Calculated properties

Crystal  Symmetry  Theory  Result
antimony trioxide (Sb$_2$O$_3$)  P4$_2$/nmc, no. 137  DFT-r2SCAN  unit cell volume 334.8 Å³; number of atoms in the cell 20
InGa$_3$AlAs$_2$Sb$_3$  Cm, no. 8  DFT-PBEsol  unit-cell volume 543.1 Å³; number of formula units Z 2; volume per atom 27.15 Å³
CaSe  P63/mmc  WC  cell volume 102.7 Å³; number of formula units Z 2; volume per atom 25.68 Å³
Mg2Zn3S4Se  R3m  PET-OMAD-S (machine-learned potential)  unit cell volume (hexagonal axes) 635.1 Å³; number of formula units Z 3